First-principles data

crystal & space group & case & method & remark & result \\
\hline
Ag$_{2}$Ni$_{2}$TeO$_{6}$ & C2/m, #12 & - & r²SCAN+U & - & distance to the next valence band of its spin 0.03 eV \\
potassium yttrium indium chloride KYIn$_{2}$Cl$_{6}$ & R3, #146 & R3 order with 40% unlike pairs & LDA & doubtful: it includes the strain energy of another functional's geometry & energy relative to the R3 order with 100% unlike pairs 2.720 meV/atom \\
VFeSb(110) [F-43m] covered by Pt$_{3}$Ge(112) [I4/mcm] & - & - & r²SCAN+rVV10 & - & shortest distance across 2.28 Å; interface dipole 1.02 eV \\
hafnium molybdenum platinum silicide Hf$_{2}$MoPtSi$_{2}$ & Pmn2$_{1}$, #31 & (100) surface, 11.1 Å film & HSE06 & - & density of states within about 0.2 eV of the Fermi level 0.369 states/eV per atom \\
YbFe(PO$_{4}$)$_{2}$ & C2/m, #12 & - & r²SCAN+U shifted to the HSE06 gap & - & refractive index at long wavelengths 1.73; electronic permittivity 3.00; refractive index at 589 nm 1.76; birefringence at long wavelengths 0.078; birefringence at 589 nm 0.089; Abbe number 36 \\
La-Hf compound LaHf$_{5}$ & P-62m, #189 & - & r2SCAN & - & resistivity times mean free path along worst axis 24.0 ×10⁻¹⁶ Ω m² \\
zirconium zinc antimonide ZrZn$_{2}$Sb & I-4m2, #119 & - & r2SCAN & - & density of states within about 0.2 eV of the Fermi level 0.359 states/eV per atom; mean Fermi velocity 5.316 10⁵ m/s; Drude plasma energy (mean over directions) 4.228 eV; Drude plasma energy (in the basal plane) 4.590 eV; Drude plasma energy (along c) 3.388 eV; resistivity times mean free path, ρλ (mean over directions) 17.61 10⁻¹⁶ Ω m² \\
CuAu(101) on Y2SiO5(−111) (X2 oxyorthosilicate structure) & - & - & r²SCAN+rVV10 & this method failed a lab check: a work of adhesion's change between two substrates & work of separation 0.99 J/m²; work of adhesion (at most twice the metal's surface energy) 0.99 J/m²; contact angle 107 degrees \\
cesium rubidium rhodium oxide Cs$_{2}$RbRhO$_{2}$ & Pnnm, #58 & - & r²SCAN+rVV10 & - & electron effective mass 20.00 m_e \\
Sr$_{2}$Ca$_{2}$SiGe & Imma, #74 & - & r2SCAN & doubtful: the result may have an error that comes from the set-up or the analysis & shear modulus (Hill average) 21.28 GPa; Young's modulus (Hill average) 52.85 GPa \\
lanthanum tantalum oxide LaTa$_{2}$O$_{6}$ & C2/m, #12 & - & r2SCAN & - & field gradient Vzz (La) 24.3 ×10²¹ V/m²; field gradient's asymmetry (La) 0.09; quadrupole coupling size (La) 121 MHz; highest NQR line (La) 26.0 MHz; field gradient Vzz (Ta) -15.5 ×10²¹ V/m²; field gradient's asymmetry (Ta) 0.66 \\
potassium phosphide K$_{2}$P$_{3}$ & Fmmm, #69 & electrons & r²SCAN + spin-orbit coupling & The undoped crystal's own electrons and holes change the coefficient by 10 μV/K or more up to 10¹⁸ per cm³ at 900 K, and the second set's often at heavier doping and lower temperature too. Those values hang on the gap, and on giving electrons and holes the same relaxation time. r2SCAN usually makes a gap too narrow. HSE06 gives these bands a gap of 1.28 eV & Seebeck coefficient at 600 K (doping 1e+18 per cm³) -570 μV/K; Seebeck coefficient at 600 K (doping 1e+19 per cm³) -374 μV/K; Seebeck coefficient at 600 K (doping 1e+20 per cm³) -195 μV/K; Seebeck coefficient at 600 K (doping 1e+21 per cm³) -98 μV/K \\
Ca-La-Mg-Co compound CaLa$_{2}$MgCo & P4/mmm, #123 & - & r2SCAN & - & nearest neighbours (La–Co) 2.60 Å; nearest neighbours (Ca–Co) 2.90 Å; nearest neighbours (Ca–Mg) 3.67 Å \\
D019 WCo$_{3}$ & - & +2.4% biaxial strain in the (0001) plane & PBEsol+DMFT & - & largest lasting moment of a d shell in the paramagnet 0.226 μB; largest instantaneous moment of a d shell 1.465 μB; mass enhancement of the quasiparticles 1.512 \\
bismuth scandium selenide Bi$_{3}$ScSe$_{6}$ & P2$_{1}$/m, #11 & holes & r²SCAN + spin-orbit coupling & The undoped crystal's own electrons and holes change the coefficient by 10 μV/K or more up to 10¹⁹ per cm³ at 600 K and up to 10²⁰ at 900 K, and the second set's often at heavier doping and lower temperature too. Those values, of which some even have their sign reversed, hang on the gap, and on giving electrons and holes the same relaxation time. r2SCAN usually makes a gap too narrow. HSE06 gives these bands a gap of 0.56 eV & highest power factor over relaxation time (300 K) 3.8 ×10¹⁰ W/(m K² s); highest power factor over relaxation time (600 K) 7.0 ×10¹⁰ W/(m K² s); highest power factor over relaxation time (900 K) 10 ×10¹⁰ W/(m K² s) \\
lanthanum yttrium palladium oxide LaYPd$_{2}$O$_{5}$ & Pm, #6 & - & r2SCAN & - & density 7.232 g/cm³; mean distance to the nearest neighbour 2.106 Å; lattice constant a 6.524 Å; lattice constant b 5.553 Å; lattice constant c 6.600 Å; β of the conventional cell 90.81 ° \\